First-principles data

Formula; Symmetry; Theory; Result
HfZrSe6; No. 6; r2SCAN+rVV10; "nearest neighbours (Se–Se) 2.35 Å; nearest neighbours (Hf–Se) 2.71 Å; nearest neighbours (Zr–Se) 2.73 Å"
La3NiPd2; No. 11; DFT-r2SCAN; "nearest neighbours (Ni–Pd) 2.91 Å; nearest neighbours (Pd–Pd) 2.96 Å; nearest neighbours (La–Ni) 3.01 Å; nearest neighbours (La–Pd) 3.05 Å"
K2GaB5O10·4H2O; No. 20; DFT-r2SCAN; "nearest neighbours (H–O) 0.96 Å; nearest neighbours (B–O) 1.34 Å; nearest neighbours (Ga–O) 1.82 Å; nearest neighbours (K–O) 2.72 Å"
K2AgPSe4; No. 70; r2SCAN+rVV10; "nearest neighbours (P–Se) 2.22 Å; nearest neighbours (Ag–Se) 2.70 Å; nearest neighbours (K–Se) 3.31 Å"
Bi4V2O11; No. 4; DFT-r2SCAN; "nearest neighbours (V–O) 1.68 Å; nearest neighbours (Bi–O) 2.09 Å"
La3Pd4Sb4; No. 71; DFT-r2SCAN; "nearest neighbours (Pd–Sb) 2.56 Å; nearest neighbours (La–Pd) 3.30 Å"
Sc3Cu2Al; No. 123; DFT-r2SCAN; "nearest neighbours (Sc–Cu) 2.77 Å; nearest neighbours (Sc–Al) 2.93 Å"
Y2AgGa2; No. 127; DFT-r2SCAN; "nearest neighbours (Ga–Ga) 2.62 Å; nearest neighbours (Ag–Ga) 2.76 Å; nearest neighbours (Y–Ga) 2.96 Å"
Sc3Zr2TiN6; C2/m; DFT-r2SCAN; "nearest neighbours (Sc–N) 2.20 Å; nearest neighbours (Ti–N) 2.20 Å; nearest neighbours (Zr–N) 2.21 Å"
Ta2Mo3; No. 166; DFT-r2SCAN; "nearest neighbours (Mo–Mo) 2.73 Å; nearest neighbours (Ta–Mo) 2.75 Å"
LiNd3SiS7; P63; DFT-r2SCAN; "nearest neighbours (Si–S) 2.09 Å; nearest neighbours (Li–S) 2.60 Å; nearest neighbours (Nd–S) 2.84 Å"
NbMo8; No. 139; DFT-r2SCAN; "nearest neighbours (Mo–Mo) 2.69 Å; nearest neighbours (Nb–Mo) 2.77 Å"
Rb5AgO2(CO3); Pmm2; r2SCAN+rVV10; "nearest neighbours (C–O) 1.29 Å; nearest neighbours (Ag–O) 2.01 Å; nearest neighbours (Rb–O) 2.71 Å"
AgPtAsO6; No. 163; DFT-r2SCAN; "nearest neighbours (As–O) 1.85 Å; nearest neighbours (Pt–O) 1.97 Å; nearest neighbours (Ag–O) 2.25 Å"
CoIr2; P-3m1; DFT-r2SCAN; nearest neighbours (Co–Ir) 2.58 Å
Ba3CrHf2O9; No. 12; r2SCAN+U; "nearest neighbours (Cr–O) 1.93 Å; nearest neighbours (Hf–O) 2.06 Å; nearest neighbours (Ba–O) 2.83 Å"
Tl2RhNp3O12; No. 1; DFT-r2SCAN; "nearest neighbours (Rh–O) 1.91 Å; nearest neighbours (Np–O) 1.92 Å; nearest neighbours (Tl–O) 2.68 Å"
PbIn2NpBr8; No. 10; r2SCAN+U; "nearest neighbours (Np–Br) 2.72 Å; nearest neighbours (Pb–Br) 3.01 Å; nearest neighbours (In–Br) 3.05 Å"
CuIr2Te4; Fd-3m; DFT-r2SCAN; "nearest neighbours (Cu–Te) 2.59 Å; nearest neighbours (Ir–Te) 2.66 Å"
Y3Ir2Sn4; No. 12; DFT-r2SCAN; "nearest neighbours (Ir–Sn) 2.64 Å; nearest neighbours (Y–Ir) 2.96 Å; nearest neighbours (Y–Sn) 3.12 Å"
Pd2Cu3Au; No. 65; DFT-r2SCAN; "nearest neighbours (Pd–Cu) 2.59 Å; nearest neighbours (Cu–Au) 2.63 Å"
GdYP2; No. 166; DFT-r2SCAN; "nearest neighbours (Y–P) 2.85 Å; nearest neighbours (Gd–P) 2.86 Å"
Ga5P3Se2S; No. 25; DFT-r2SCAN; "nearest neighbours (Ga–S) 2.22 Å; nearest neighbours (Ga–P) 2.35 Å; nearest neighbours (Ga–Se) 2.42 Å"
Ag4Br2Cl5; No. 2; r2SCAN+rVV10; "nearest neighbours (Ag–Cl) 2.39 Å; nearest neighbours (Ag–Br) 2.55 Å"